formula & space group & theory & remark & result \\
\hline
LiAuF4 & C2/m & SevenNet-l3i5 (machine-learned potential) & - & cell volume V (Z = 2) 164.1 Å³ \\
GaBP$_{2}$ & R3m & PET-OMat-S (machine-learned potential) & - & cell volume V (hexagonal axes) 192.6 Å³; number of formula units Z 3 \\
Cu$_{2}$CN$_{2}$ & I4/mmm & DFT-PBEsol & - & cell volume V (Z = 2) 118.9 Å³ \\
SnHfPb$_{2}$O$_{6}$ & I4mm & SevenNet-l3i5 (machine-learned potential) & - & cell volume V 287.5 Å³; number of atoms in the cell 20 \\
Ga$_{5}$PdLa & P4/mmm & DFT (r2SCAN) & - & cell volume V 139.0 Å³; number of formula units Z 1 \\
Co$_{3}$HfSc$_{2}$ & P4/mmm & DFT (r2SCAN) & - & cell volume V 93.78 Å³; number of formula units Z 1 \\
NiPdGeSi & Pmc2$_{1}$ & DFT (r2SCAN) & - & cell volume V (8 atoms) 112.3 Å³ \\
Al$_{4}$PtNiIr$_{4}$Mn$_{2}$Zr$_{4}$ & I$\bar{4}$2m & MACE-MPA-0 (machine-learned potential) & - & cell volume V (Z = 2) 505.3 Å³ \\
CuPt$_{2}$ & R$\bar{3}$m & MEAM (force field) & - & cell volume V (hexagonal axes, 9 atoms) 128.3 Å³ \\
BaCaTi$_{2}$O$_{6}$ & P4/mmm, tetragonal & DFT (LDA) & - & cell volume V 115.8 Å³; number of atoms in the cell 10 \\
Mg$_{2}$SrO$_{3}$ & Immm & DFT (r2SCAN) & - & cell volume V (12 atoms) 146.3 Å³ \\
ZnHg$_{2}$Se$_{3}$ & P3m1 & SOGGA & - & cell volume V 158.3 Å³; number of formula units Z 1; volume per atom 26.38 Å³ \\
MoCd$_{2}$C$_{2}$ & Imm2 & DFT-PBE & - & cell volume V 193.3 Å³; number of formula units Z 2; volume per atom 19.33 Å³ \\
ZnBeS$_{2}$ & Pmc2$_{1}$ & DFT (r2SCAN) & - & cell volume V 135.1 Å³; number of atoms in the cell 8 \\
LaZnSn & P-6m2 & DFT (r2SCAN) & - & cell volume V 79.35 Å³; number of formula units Z 1; volume per atom 26.45 Å³ \\
Ge$_{3}$Bi$_{2}$Te$_{6}$ & R$\bar{3}$m & DFT (LDA) & - & cell volume V (hexagonal axes) 965.4 Å³; number of formula units Z 3 \\
Ru$_{2}$Y$_{2}$I & P$\bar{6}$m2 & DFT (r2SCAN) & - & cell volume V (5 atoms) 132.6 Å³; volume per atom 26.51 Å³ \\
V$_{2}$Pd$_{3}$O$_{10}$ & P4$_{2}$/mnm & r2SCAN+rVV10 & - & cell volume V (30 atoms) 306.3 Å³ \\
Mg2Pb & Fm-3m & PET-OMat-S (machine-learned potential) & - & cell volume V 330.1 Å³; number of formula units Z 4 \\
Sn$_{2}$NiCu$_{3}$Ag$_{2}$ & Pm & PET-OMat-S (machine-learned potential) & - & cell volume V (Z = 1) 126.5 Å³; volume per atom 15.81 Å³ \\
SF$_{2}$ & P4$_{2}$/mnm & DFT (r2SCAN) & - & cell volume V 136.6 Å³; number of formula units Z 2 \\
δ-CuTi & - & PET-OMat-S (machine-learned potential) & doubtful: it relaxed to a cell whose proportions differ from the given one's by over 8% & cell volume V 28.82 Å³; number of atoms in the cell 2 \\
spinel Ga$_{2}$CuO$_{4}$ & - & DFT-PBEsol & - & cell volume V (56 atoms) 578.5 Å³; volume per atom 10.33 Å³ \\
Al3PAs2 & P3m1 & PBE+D3(BJ) & - & cell volume V (6 atoms) 131.7 Å³; volume per atom 21.95 Å³ \\
Mo$_{3}$S$_{4}$Se$_{2}$ & P$\bar{3}$m1 & rVV10 & - & cell volume V (Z = 1) 173.9 Å³ \\
AlMo & Cmme & PET-OMat-S (machine-learned potential) & - & cell volume V (Z = 4) 126.2 Å³; volume per atom 15.78 Å³ \\
Cr$_{6}$CaTe$_{13}$O$_{36}$ & P3 & DFT (r2SCAN) & - & cell volume V 1159 Å³; number of formula units Z 1 \\
Al$_{2}$Ga$_{4}$InSb$_{7}$ & R3m & DFT-PBEsol & - & cell volume V (hexagonal axes) 1245 Å³; number of formula units Z 3; volume per atom 29.64 Å³ \\
CuCo$_{3}$ & Imm2 & MACE-MPA-0 (machine-learned potential) & - & cell volume V (8 atoms) 89.17 Å³ \\
GeIn3SbSe7 & P3m1 & rVV10 & - & cell volume V (Z = 1) 317.5 Å³ \\
RuBi2O6 & C2/m & DFT-PBEsol & - & cell volume V (Z = 4) 470.9 Å³; volume per atom 13.08 Å³ \\
AuRh & P-6m2 & MACE-MPA-0 (machine-learned potential) & - & cell volume V 32.05 Å³; number of atoms in the cell 2 \\